DFT results

| Compound | Space group | Method | Remark | Result |
|---|---|---|---|---|
| CuPtF6 | #2 | r2SCAN+U | - | conventional cell volume 193.6 Å³; number of formula units Z 2 |
| HgNbTe2 | #187 | r2SCAN+rVV10 | - | unit-cell volume (Z = 1) 114.2 Å³ |
| SeO2 (selenium dioxide) | #15 | r2SCAN+D3(BJ) | doubtful: it relaxed to a cell whose proportions differ from the given one's by over 8% | cell volume 176.7 Å³; number of formula units Z 4 |
| MgHgBeS3 | #44 | DFT (r2SCAN) | - | unit cell volume 247.3 Å³; number of formula units Z 2 |
| Al2W2O7 | C2/m | hybrid DFT (HSE06) | doubtful: the cell's symmetry or starting geometry may have kept it from a lower structure | cell volume V 239.6 Å³; number of atoms in the cell 22 |
| GaBr2I | #12 | vdW-DF | - | volume of the unit cell 548.7 Å³; number of formula units Z 4; volume per atom 34.29 Å³ |
| SrCaH4 | Pmn21 | SevenNet-l3i5 (machine-learned potential) | - | unit cell volume (12 atoms) 161.0 Å³ |
| TaNb2Sn | #40 | DFT (PBE) | - | unit cell volume 301.1 Å³; number of formula units Z 4 |
| FeNiP | P-62m | DFT (PBE) | - | volume of the conventional unit cell (9 atoms) 99.18 Å³ |
| Ir6Ge2Si | P-6 | DFT (r2SCAN) | - | volume of the unit cell (Z = 1) 131.4 Å³ |
| SnSi5 | #164 | MACE-MPA-0 (machine-learned potential) | - | volume of the unit cell (12 atoms) 273.6 Å³; volume per atom 22.80 Å³ |
| Li7Nb12N24 | #2 | SG4 | - | cell volume (Z = 1) 507.2 Å³; volume per atom 11.79 Å³ |
| BaScO3 | Pm-3m | hybrid DFT (HSE06) | - | volume of the conventional unit cell 72.80 Å³; number of atoms in the cell 5; volume per atom 14.56 Å³ |
| beta-lithium aluminide | - | revPBE+D3 | - | unit cell volume (16 atoms) 235.0 Å³; volume per atom 14.69 Å³ |
| Ca5AuZn2 | I4/mcm | DFT (r2SCAN) | - | unit cell volume (Z = 4) 911.0 Å³ |
| Sr2Al2Si2PN5 | #1 | DFT (PBEsol) | - | volume of the conventional unit cell (Z = 1) 164.4 Å³ |
| Ca2ZnO3 | P-3m1 | DFT (PBEsol) | - | unit cell volume (6 atoms) 72.96 Å³ |
| BeAl2SiN4 | #121 | DFT (r2SCAN) | - | volume of the unit cell 150.4 Å³; number of formula units Z 2; volume per atom 9.400 Å³ |
| chalcopyrite MgSnAs2 | - | DFT (r2SCAN) | - | cell volume V (16 atoms) 442.4 Å³; volume per atom 27.65 Å³ |
| HfSiO4 (hafnium silicate) | #186 | revTPSS | - | cell volume 278.8 Å³; number of formula units Z 2; volume per atom 23.24 Å³ |
| AgTi3Se6 | P-3m1 | DFT (LDA) | - | cell volume 199.1 Å³; number of formula units Z 1 |
| Au3Zn2 | C2/m | hybrid DFT (HSE06) | - | volume of the unit cell 162.4 Å³; number of atoms in the cell 10 |
| RbRu2O6 | #227 | DFT (r2SCAN) | - | unit cell volume 1022 Å³; number of atoms in the cell 72 |
| MnRh2Al | Fm-3m | DFT (PBEsol) | - | volume of the conventional unit cell (Z = 4) 211.5 Å³ |
| rock-salt PbTe | Fm-3m | DFT (r2SCAN) | - | unit-cell volume 279.2 Å³; number of atoms in the cell 8 |
| Mg15Al | #187 | DFT (r2SCAN) | - | volume of the conventional unit cell (Z = 1) 353.3 Å³ |
| Zr6O5 | Imm2 | DFT (r2SCAN) | - | unit cell volume 306.5 Å³; number of formula units Z 2 |
| TaCrN2 | #44 | PET-OMat-S (machine-learned potential) | - | cell volume 76.60 Å³; number of atoms in the cell 8 |
| Ag2Fe2SeTe3 | #5 | DFT (r2SCAN) | not the ground state | volume of the conventional unit cell 454.7 Å³; number of formula units Z 2; volume per atom 28.42 Å³ |
| Zr5TiO6 | P-6 | MACE-MPA-0 (machine-learned potential) | - | cell volume V 151.4 Å³; number of atoms in the cell 12 |
| LaIrPdSb2 | P4/nmm | DFT (r2SCAN) | - | unit cell volume 224.1 Å³; number of atoms in the cell 10; volume per atom 22.41 Å³ |
| Au2AgSb | P-6m2 | PBE+D3(BJ) | - | unit cell volume 86.74 Å³; number of atoms in the cell 4; volume per atom 21.69 Å³ |